First-principles data

At the PET-OMat-S (machine-learned potential) level, NbCoPd (Imm2) (remark: doubtful) shows a volume of 14.8 Å³ per atom.
According to DFT-HSE06, ordered SnTe0.5S0.5 (Pmn2_1) has a theoretical band gap of 0.88 eV.